DFT results

crystal & space group & method & HSE06-calculated average altermagnetic (AM) splitting of opposite-spin bands [eV] \\
\hline
AlMoO2(OH)2 & Fdd2, #43 & a study of an altermagnet's splitting in HSE06 (with r2SCAN's k-mesh correction) & 0.025 \\